Simulation summary

formula & space group & functional & result \\
\hline
SrCrMnP2 & I-4m2 & DFT-r2SCAN & electric field gradient Vzz at P 2.20 ×10²¹ V/m²; quadrupole asymmetry parameter for phosphorus 0.18 \\
orthorhombic Ir₂Mn & Pnma & DFT-r2SCAN & electric field gradient Vzz at Mn -0.60 ×10²¹ V/m²; magnitude of CQ(Mn) 4.82 MHz; highest Mn NQR frequency 1.43 MHz \\
tetragonal CoAgSrF₆ & P4₂nm & r2SCAN+U & electric field gradient Vzz at Co 19.8 ×10²¹ V/m²; quadrupole asymmetry parameter for cobalt 0.08; magnitude of CQ(Co) 201 MHz; highest Co NQR frequency 43.0 MHz \\
orthorhombic PdBa₃ & Pnma & DFT-r2SCAN & electric field gradient Vzz at Pd 6.00 ×10²¹ V/m²; quadrupole asymmetry parameter for palladium 0.79; magnitude of CQ(Pd) 95.7 MHz; highest Pd NQR frequency 26.2 MHz \\
orthorhombic GaFrO₂ & Ima2 & DFT-r2SCAN & electric field gradient Vzz at Fr 1.54 ×10²¹ V/m²; quadrupole asymmetry parameter for francium 0.90; electric field gradient Vzz at Ga -0.30 ×10²¹ V/m²; quadrupole asymmetry parameter for gallium 0.10; magnitude of CQ(Ga) 1.25 MHz; highest Ga NQR frequency 0.626 MHz \\
tetragonal PdSO₄ (palladium sulfate) & P4₂/m & DFT-r2SCAN & electric field gradient Vzz at S -1.07 ×10²¹ V/m²; quadrupole asymmetry parameter for sulfur 0.00; magnitude of CQ(S) 1.79 MHz; highest S NQR frequency 0.896 MHz; electric field gradient Vzz at O 13.9 ×10²¹ V/m²; quadrupole asymmetry parameter for oxygen 0.57 \\
monoclinic SiC₃H₉Cl & P2₁/m & r2SCAN+rVV10 & electric field gradient Vzz at Si 9.17 ×10²¹ V/m²; quadrupole asymmetry parameter for silicon 0.01; electric field gradient Vzz at Cl 16.7 ×10²¹ V/m²; quadrupole asymmetry parameter for chlorine 0.01; magnitude of CQ(Cl) 33.0 MHz; highest Cl NQR frequency 16.5 MHz \\
trigonal BaRbAsI₆ & P312 & r2SCAN+rVV10 & electric field gradient Vzz at Rb -0.25 ×10²¹ V/m²; quadrupole asymmetry parameter for rubidium 0.00; magnitude of CQ(Rb) 0.819 MHz; highest Rb NQR frequency 0.410 MHz; electric field gradient Vzz at Ba 5.42 ×10²¹ V/m²; quadrupole asymmetry parameter for barium 0.00 \\